DFT results

C in place of Si at the interface of CoSi2(001) on Si(001), with half a plane of Co (1.69×10¹⁴ per cm²) was studied in r2SCAN (remark: another sort of site lies lower; the contact is strongly strained; a lone dopant may differ; an idealized interface; this method failed its lab check), where its energy change on moving the impurity from bulk silicon to the interface equals -0.14 eV, its segregation energy from bulk CoSi$_{2}$ equals -2.44 eV and its partitioning energy (bulk CoSi$_{2}$ minus bulk Si) equals 2.29 eV.
Within HSE06 + spin-orbit coupling, Cu$_{2}$HgGeTe$_{2}$Se$_{2}$ (space group C2, no. 5) is found to have a m$_{h}$* in the heaviest direction of 0.88 m_e, a m$_{dh}$* of 0.35 m_e and a valence band effective density of states N$_{v}$ at room temperature of 5.2e+18 cm^-3.
Within r2SCAN, SrAu$_{2}$ (space group P6/mmm, no. 191) is found to have a first-neighbor distance r(Au–Au) of 2.74 Å and a Sr–Au nearest-neighbor distance of 3.37 Å.
HfZrAu6 (space group Pmm2) was studied in r2SCAN, where its spectral reflectance R(λ) at 450 nm equals 44 %, its spectral reflectance R(λ) at 550 nm equals 50 %, its spectral reflectance R(λ) at 633 nm equals 52 % and its spectral reflectance R(λ) at 650 nm equals 53 %.
Within r2SCAN, RhPd$_{2}$Pt$_{8}$ (space group C2/m, no. 12) is found to have an EFG V$_{zz}$ (Rh) of -1.12 ×10²¹ V/m², a η$_{Q}$(Rh) of 0.55, an EFG V$_{zz}$ (Pd) of -0.57 ×10²¹ V/m², a magnitude of e²qQ/h at the Pd site of 9.03 MHz and a highest zero-field quadrupole resonance frequency of the Pd nuclei of 2.67 MHz.
La2RhPd (space group P21/m) was studied in r2SCAN, where its La–Rh nearest-neighbor distance equals 2.91 Å and its Rh–Pd nearest-neighbor distance equals 2.98 Å.
Within HSE06 + spin-orbit coupling, electron transport in lanthanum fluoride selenide (LaSeF) (space group P6$_{3}$/mmc, no. 194) is found to have a Seebeck coefficient (1e+18 cm⁻³ doping, 600 K) of -455 μV/K, a Seebeck coefficient (1e+19 cm⁻³ doping, 600 K) of -261 μV/K and a Seebeck coefficient (1e+20 cm⁻³ doping, 600 K) of -101 μV/K.
BaSn$_{2}$S$_{5}$ (space group Pccn, no. 56) (600 K) was studied in r2SCAN+rVV10, where its frequency at 50% cumulative lattice thermal conductivity equals 35 cm^-1 and its frequency at 90% cumulative lattice thermal conductivity equals 135 cm^-1.